Simulation summary

Formula	Space group	Theory	Result
Sr3TiAl2O9	P-3m1	GGA-PBEsol	conventional cell volume 168.1 Å³; number of formula units Z 1
lead platinum oxide (PbPtO₄)	Cmmm, orthorhombic	r²SCAN	conventional cell volume (12 atoms) 151.1 Å³
ThHg6	P4/mmm	r²SCAN	conventional cell volume 180.0 Å³; number of formula units Z 1
TiMoCo2Si2	Pmn21	GGA-PBE	conventional cell volume (Z = 2) 153.0 Å³
KLi<sub>2</sub>P	#166	PET-OMat-S (machine-learned potential)	conventional cell volume (hexagonal axes) 270.0 Å³; number of formula units Z 3
Rb<sub>2</sub>SiH<sub>4</sub>	#11	r²SCAN	conventional cell volume 307.7 Å³; number of atoms in the cell 14
trigonal Li<sub>2</sub>ZrF<sub>6</sub>	-	WC	conventional cell volume 100.6 Å³; number of atoms in the cell 9
V<sub>3</sub>Cr<sub>3</sub>Si<sub>2</sub>	#155	r²SCAN	conventional cell volume (hexagonal axes, Z = 3) 286.3 Å³; volume per atom 11.93 Å³
LaInGeN<sub>2</sub>O<sub>2</sub>	#156	WC	conventional cell volume 112.6 Å³; number of formula units Z 1; volume per atom 16.09 Å³
MnAgBr2	R3m	GGA-PBE	conventional cell volume (hexagonal axes, 12 atoms) 303.5 Å³
MgSnCu<sub>3</sub>Ag	#160	r2SCAN+SOC	conventional cell volume (hexagonal axes) 279.6 Å³; number of atoms in the cell 18; volume per atom 15.53 Å³
Y<sub>4</sub>ZnTe	#62	r²SCAN	conventional cell volume (24 atoms) 658.1 Å³; volume per atom 27.42 Å³
TaPtSi	#11	HSE	conventional cell volume 91.89 Å³; number of formula units Z 2
half-Heusler TiFeSb	-	r2SCAN+rVV10	conventional cell volume 213.1 Å³; number of formula units Z 4; volume per atom 17.76 Å³
MoNbCSn	#164	r²SCAN	conventional cell volume 122.4 Å³; number of formula units Z 2
LuCo	#63	GGA-PBEsol	conventional cell volume 142.4 Å³; number of atoms in the cell 8